| formula | symmetry | method | result | measured |
|---|---|---|---|---|
| C8H6N3NaO2 | C2/c, #15 | r²SCAN+rVV10 | ΔE_hull 226 meV per atom; atomization energy per atom 5.12 eV atom⁻¹; calculated density 1.68 g cm⁻³ | - |
| LiCeBiS4 | Imma | r²SCAN+rVV10 | ΔE_hull 59 meV per atom; atomization energy per atom 4.30 eV atom⁻¹; calculated density 4.45 g cm⁻³; heat of formation with spin-orbit effects included -1.275 eV atom⁻¹ | - |
| TiFeIrGa | F-43m | r²SCAN | ΔE_hull 46 meV per atom; atomization energy per atom 5.43 eV atom⁻¹; calculated density 11.43 g cm⁻³; heat of formation with spin-orbit effects included -0.596 eV atom⁻¹ | - |
| As2Ca3O8 | C2/m, #12 | r²SCAN | ΔE_hull 54 meV per atom; atomization energy per atom 5.11 eV atom⁻¹; calculated density 3.75 g cm⁻³ | As2Ca3O8 (R3c): density 3.62 g/cm³ (293 K) |
| Lu2Cu2O5 | Pna21 | r²SCAN | ΔE_hull 33 meV per atom; atomization energy per atom 5.86 eV atom⁻¹; calculated density 8.24 g cm⁻³ | - |
| Ca2F8HgNa | Pmmm, #47 | r²SCAN | ΔE_hull 68 meV per atom; atomization energy per atom 4.07 eV atom⁻¹; calculated density 4.66 g cm⁻³; heat of formation with spin-orbit effects included -3.011 eV atom⁻¹ | - |
| BCu2FeO5 ludwigite | - | r²SCAN+U | ΔE_hull 19 meV per atom; calculated density 5.15 g cm⁻³ | - |
| O3RbReS | P21/c, #14 | r²SCAN | ΔE_hull 72 meV per atom; atomization energy per atom 4.98 eV atom⁻¹; calculated density 4.46 g cm⁻³; heat of formation with spin-orbit effects included -1.679 eV atom⁻¹ | - |
| I4Ir | C2/m, #12 | r²SCAN+rVV10 | ΔE_hull 55 meV per atom; atomization energy per atom 2.79 eV atom⁻¹; calculated density 5.31 g cm⁻³; heat of formation with spin-orbit effects included -0.080 eV atom⁻¹ | - |
| Ca2Na3Se6U | C2/m, #12 | r²SCAN+rVV10 | ΔE_hull 0.0 meV per atom; atomization energy per atom 4.25 eV atom⁻¹; calculated density 4.67 g cm⁻³; heat of formation with spin-orbit effects included -1.755 eV atom⁻¹ | - |
| BeRb2SnTe4 | Fddd, #70 | r²SCAN+rVV10 | ΔE_hull 69 meV per atom; atomization energy per atom 3.06 eV atom⁻¹; calculated density 4.44 g cm⁻³; heat of formation with spin-orbit effects included -0.676 eV atom⁻¹ | - |
| AsCd2La2O2P | P4mm, #99 | r²SCAN | ΔE_hull 5 meV per atom; atomization energy per atom 4.74 eV atom⁻¹; calculated density 6.53 g cm⁻³ | - |